Computed values

Compound; Symmetry; Theory; Mean distance from the Ga site to its 4 nearest neighbours [Å]
monoclinic As1 Bi1 Ga4 P1 Sb1; Pm, #6; r²SCAN; 2.558